{"formula": "CrPd₆Au₂", "sg": "P4₂/mnm", "xc": "r²SCAN", "unit cell volume [Å³]": 277.4, "number of formula units Z": 2}
{"formula": "tantala", "sg": "Pmm2", "xc": "GGA-PBE", "volume of the conventional unit cell (Z = 2) [Å³]": 178.6}
{"formula": "Ba₇Sr₈BiO₂(O₂)₁₅", "sg": "P1", "xc": "r²SCAN", "unit-cell volume (Z = 1) [Å³]": 755.5}
{"formula": "TaAlB₄", "sg": "P6/mmm", "xc": "r²SCAN+rVV10", "volume of the conventional unit cell (Z = 1) [Å³]": 52.62}
{"formula": "Rb₂Cu₅Te₅", "sg": "Cmcm", "xc": "r²SCAN", "unit cell volume (Z = 4) [Å³]": 1310, "volume per atom [Å³]": 27.29}
{"formula": "Bi₂Sb₃P₃", "sg": "C2/m", "xc": "r²SCAN+rVV10", "conventional cell volume [Å³]": 924.5, "number of formula units Z": 4, "volume per atom [Å³]": 28.89}
{"formula": "Na₃Ba₂SrP₃", "sg": "P6̄2m", "xc": "HSEsol", "unit cell volume (9 atoms) [Å³]": 247.0, "volume per atom [Å³]": 27.45}
{"formula": "ordered BaS₀.₅Se₀.₅", "sg": "R3m", "xc": "vdW-DF3-opt1", "unit-cell volume (hexagonal axes) [Å³]": 400.4, "number of atoms in the cell": 12}
{"formula": "Hf₃C₂N", "sg": "P3̄m1", "xc": "r²SCAN", "cell volume (Z = 1) [Å³]": 73.32}
{"formula": "Si₁₁C", "sg": "Pm", "xc": "MACE-MPA-0 (machine-learned potential)", "cell volume [Å³]": 224.4, "number of atoms in the cell": 12}
{"formula": "Zr₂PtGe", "sg": "P2₁/m", "xc": "GGA-PBEsol", "conventional cell volume (Z = 2) [Å³]": 151.2, "volume per atom [Å³]": 18.90}
{"formula": "HfAlN", "sg": "P4/nmm", "xc": "GGA-PBEsol", "unit cell volume (Z = 2) [Å³]": 79.73}
{"formula": "Li₃H₂F", "sg": "P3̄m1", "xc": "r²SCAN", "volume of the conventional unit cell (Z = 1) [Å³]": 48.21}
{"formula": "ScInAlN₃", "sg": "I4mm", "xc": "GGA-PBEsol", "volume of the unit cell [Å³]": 130.3, "number of atoms in the cell": 12}
{"formula": "Sr₂TiSnO₆", "sg": "Fm3̄m", "xc": "PBE+U", "cell volume V [Å³]": 524.1, "number of formula units Z": 4, "volume per atom [Å³]": 13.10}
{"formula": "Ba₂BiPO₆", "sg": "Fm3̄m", "xc": "HSE", "unit cell volume (Z = 4) [Å³]": 536.8, "volume per atom [Å³]": 13.42}